Computed values

With r2SCAN+U, we obtain for Fr$_{2}$CoF$_{6}$ (space group Fm$\bar{3}$m, cubic) a spin splitting between the valence band edges of 0.35 eV and an opposite-spin conduction band edge above the CBM of 0.47 eV.
Calculations on CsScPuBr6 (space group P312) with r2SCAN+U yield a spin splitting between the valence band edges of 3.65 eV and an opposite-spin conduction band edge above the CBM of 0.39 eV.
With r2SCAN+U, we obtain for Tl$_{2}$Nb$_{6}$VCl$_{18}$ (space group R$\bar{3}$, rhombohedral) a spin splitting between the valence band edges of 0.00 eV and an opposite-spin conduction band edge above the CBM of 0.00 eV.
Calculations on PuH$_{2}$Cl$_{6}$ (space group C2/c, monoclinic) with r2SCAN+rVV10 yield a spin splitting between the valence band edges of 0.34 eV and an opposite-spin conduction band edge above the CBM of 1.13 eV.
Calculations on Rb3Sc2TiSe6 (space group C2/m) with r2SCAN+rVV10 yield a spin splitting between the valence band edges of 0.93 eV and an opposite-spin conduction band edge above the CBM of 0.22 eV.
Calculations on Bi$_{2}$NiMnO$_{6}$ (bismuth nickel manganese oxide) (space group C2/c, monoclinic) with r2SCAN+U yield a spin splitting between the valence band edges of 0.08 eV and an opposite-spin conduction band edge above the CBM of 1.20 eV.
With r2SCAN+U, we obtain for La$_{2}$CoIrO$_{6}$ (space group P2$_{1}$/c, monoclinic) a spin splitting between the valence band edges of 0.02 eV and an opposite-spin conduction band edge above the CBM of 2.40 eV.
Calculations on Cs$_{2}$NaVF$_{6}$ (space group C2/m, monoclinic) with r2SCAN+U yield a spin splitting between the valence band edges of 3.45 eV and an opposite-spin conduction band edge above the CBM of 1.25 eV.
Calculations on C8H6CuN8 (space group C2/c) with r2SCAN+rVV10 yield a spin splitting between the valence band edges of 0.04 eV and an opposite-spin conduction band edge above the CBM of 1.95 eV.
With r2SCAN meta-GGA, we obtain for CmHP$_{4}$O$_{12}$ (space group P$\bar{1}$, triclinic) a spin splitting between the valence band edges of 1.07 eV and an opposite-spin conduction band edge above the CBM of 0.77 eV.
With r2SCAN+rVV10, we obtain for Fr$_{2}$AmBr$_{4}$ (space group I4/mmm, tetragonal) a spin splitting between the valence band edges of 3.80 eV and an opposite-spin conduction band edge above the CBM of 0.11 eV.
With r2SCAN+U+rVV10, we obtain for In$_{2}$TiCl$_{5}$ (space group Cm, monoclinic) a spin splitting between the valence band edges of 0.64 eV and an opposite-spin conduction band edge above the CBM of 0.58 eV.
With r2SCAN+U, we obtain for perovskite-type copper(II) tantalate (space group Pmmm, orthorhombic) a spin splitting between the valence band edges of 0.20 eV and an opposite-spin conduction band edge above the CBM of 0.05 eV.
Calculations on KTiCl$_{4}$ (space group C2/c, monoclinic) with r2SCAN+U+rVV10 yield a spin splitting between the valence band edges of 1.73 eV and an opposite-spin conduction band edge above the CBM of 0.65 eV.
With r2SCAN+U, we obtain for Rb$_{2}$TlUCl$_{8}$ (space group P2/m, monoclinic) a spin splitting between the valence band edges of 0.00 eV and an opposite-spin conduction band edge above the CBM of 0.46 eV.
Calculations on C$_{24}$H$_{32}$N$_{10}$NiO$_{10}$ (space group P$\bar{1}$, triclinic) with r2SCAN+rVV10 yield a spin splitting between the valence band edges of 0.07 eV and an opposite-spin conduction band edge above the CBM of 0.00 eV.
Calculations on Rb$_{4}$CuHg$_{3}$F$_{12}$ (space group I4/mmm, tetragonal) with r2SCAN+U yield a spin splitting between the valence band edges of 0.10 eV and an opposite-spin conduction band edge above the CBM of 0.02 eV.
Calculations on EuC$_{2}$O$_{2}$N$_{2}$ (space group R3c, rhombohedral) with r2SCAN meta-GGA yield a spin splitting between the valence band edges of 3.91 eV and an opposite-spin conduction band edge above the CBM of 0.13 eV.